crystal; symmetry; theory; remark; result
MgZn3Se4; Amm2; DFT (LDA); -; "unit-cell volume 383.1 Å³; number of formula units Z 2; volume per atom 23.94 Å³"
Ti6SiC2; #174; DFT-PBEsol; -; "unit-cell volume (Z = 1) 113.1 Å³; volume per atom 12.57 Å³"
Sm3Ni6Sb5; #59; r²SCAN+rVV10; -; unit-cell volume (Z = 2) 526.4 Å³
Bi3GaO; Pm-3m; DFT (r2SCAN); -; "unit-cell volume 122.5 Å³; number of atoms in the cell 5; volume per atom 24.50 Å³"
B11 TiAg; P4/nmm; EAM (force field); -; unit-cell volume (4 atoms) 70.80 Å³
K2MnCrS4; #82; DFT-PBE; -; "unit-cell volume (Z = 2) 419.2 Å³; volume per atom 26.20 Å³"
BaSr2HfTi2O9; #164; DFT-PBE; -; unit-cell volume (Z = 1) 196.5 Å³
PbCd2Te3; #31; DFT (r2SCAN); -; "unit-cell volume (12 atoms) 461.1 Å³; volume per atom 38.42 Å³"
WAlO4; #65; DFT-PBEsol; -; "unit-cell volume 118.9 Å³; number of atoms in the cell 12"
Hf4InGaN2; #187; DFT-PBEsol; -; "unit-cell volume 125.7 Å³; number of formula units Z 1"
CdScPS; #160; PET-OMAD-S (machine-learned potential); -; "unit-cell volume (hexagonal axes) 299.4 Å³; number of formula units Z 3; volume per atom 24.95 Å³"
OsC3O3ClF; #144; PBE0; -; "unit-cell volume 617.0 Å³; number of atoms in the cell 27"
BaYLiSe3; #11; hybrid DFT (HSE06); -; "unit-cell volume 331.9 Å³; number of formula units Z 2"
CoIrNi2Cu8; #139; DFT (r2SCAN); -; unit-cell volume (Z = 2) 276.4 Å³
HfPd2; #139; DFT-PBEsol; -; "unit-cell volume 98.48 Å³; number of atoms in the cell 6; volume per atom 16.41 Å³"
σ-Ta2Al; P42/mnm; hybrid DFT (HSE06); -; unit-cell volume (Z = 10) 506.1 Å³
NaTi(HF2)F4; #15; HSEsol; -; "unit-cell volume (Z = 4) 590.0 Å³; volume per atom 16.39 Å³"
Ti6AlSb2; #189; DFT (r2SCAN); -; "unit-cell volume 165.0 Å³; number of atoms in the cell 9"
Ru6Co6Cu3Ni; #42; DFT (r2SCAN); doubtful; "unit-cell volume 780.2 Å³; number of formula units Z 4"
BaZrP2; #166; r²SCAN+SOC; -; unit-cell volume (hexagonal axes, Z = 3) 300.0 Å³
NbSTe; #216; DFT (r2SCAN); -; "unit-cell volume (Z = 16) 1204 Å³; volume per atom 25.09 Å³"
Tl2HgSiSe4; #121; SevenNet-0 (machine-learned potential); -; unit-cell volume (Z = 2) 460.9 Å³
MnCuZn; #107; DFT (r2SCAN); -; "unit-cell volume (6 atoms) 79.92 Å³; volume per atom 13.32 Å³"
W2N; P63/mmc; hybrid DFT (HSE06); -; "unit-cell volume 71.88 Å³; number of formula units Z 2"
Pd6SnPo2; #107; DFT (r2SCAN); -; unit-cell volume (18 atoms) 355.0 Å³
Ru7Rh; #225; MS2; -; "unit-cell volume (Z = 4) 424.7 Å³; volume per atom 13.27 Å³"
Ba2LaAgF8; I4/mmm; DFT (r2SCAN); -; "unit-cell volume 431.2 Å³; number of formula units Z 2"
Sc6NiRu2Ir3; #12; HISS; -; "unit-cell volume 387.9 Å³; number of atoms in the cell 24; volume per atom 16.16 Å³"
PdPt; #44; DFT-PBEsol; -; unit-cell volume (16 atoms) 235.7 Å³
Mg2Pd3Sn2; #160; DFT (r2SCAN); -; "unit-cell volume (hexagonal axes) 386.5 Å³; number of atoms in the cell 21; volume per atom 18.41 Å³"
ScB6N7; #42; PBE+D3(BJ); -; "unit-cell volume 520.0 Å³; number of atoms in the cell 56"
beta-TaNO; P21/c; DFT-PBEsol; -; unit-cell volume (Z = 4) 127.2 Å³